Computed values

1. CuHf₂Bi₃ (P-4m2, tetragonal), Hg-for-Cu substitution (Hg_Cu), 1 in 4: HSE06 (remark: doubtful: it includes the strain energy of another functional's geometry) ΔE_sub -0.03 eV
2. Sn3Ge2 (C2), Sb substituting for Sn (site 1 of 6), 1 in 18: PET-OMat-S (machine-learned potential) ΔE_sub 0.17 eV
3. cubic Ti₂C, La-for-Ti substitution (La_Ti), 1 in 32: LDA (remark: doubtful: it includes the strain energy of another functional's geometry) ΔE_sub 3.03 eV
4. Ba2TiRuO6 (I4/mmm), La substituting for Ba, 1 in 6: r²SCAN+rVV10 (remark: doubtful: it includes the strain energy of another functional's geometry) ΔE_sub -1.80 eV
5. Mg₂LaPt₂ (P2/m, monoclinic), Sn-for-Mg substitution (Sn_Mg), 1 in 12: PET-OMAD-S (machine-learned potential) ΔE_sub -0.24 eV
6. Cd₂GeAs₄ (Pnma, orthorhombic), Li-for-Cd substitution (Li_Cd), 1 in 8: PBEsol ΔE_sub -0.57 eV
7. TaPt₁₂In₃ (P4/mmm, tetragonal), Ge-for-In substitution (Ge_In) (site 1 of 2), 1 in 6: HSE06 ΔE_sub 0.53 eV
8. SrRuIr₂Ga₄ (R-3m, rhombohedral), Ba-for-Sr substitution (Ba_Sr), 1 in 4: PBEsol ΔE_sub 0.34 eV